Formula & Space group & Theory & Result \\
\hline
GeSi$_{5}$ & I-4m2 & PET-OMat-S (machine-learned potential) & cell volume 250.6 Å³; number of formula units Z 2 \\
MgSnAsP & I2$_{1}$2$_{1}$2$_{1}$ & HSE06+D3 & cell volume (Z = 4) 402.2 Å³ \\
Ta3W2C5 & C2/m & r2SCAN & cell volume (Z = 2) 217.8 Å³ \\
Mg$_{2}$CdSc$_{6}$In$_{3}$ & C2/m & PET-OMat-S (machine-learned potential) & cell volume 540.7 Å³; number of atoms in the cell 24 \\
TiGeTe & P4/nmm & PBEsol & cell volume (6 atoms) 112.7 Å³ \\
MnNiTe$_{2}$ & R-3m & PET-OMat-S (machine-learned potential) & cell volume (hexagonal axes, Z = 3) 250.0 Å³; volume per atom 20.83 Å³ \\
monoclinic Ba$_{2}$BiTaO$_{6}$ & - & SevenNet-l3i5 (machine-learned potential) & cell volume 324.8 Å³; number of atoms in the cell 20; volume per atom 16.24 Å³ \\
HgNb$_{2}$O$_{6}$ & Pbcn & r2SCAN & cell volume 461.2 Å³; number of formula units Z 4 \\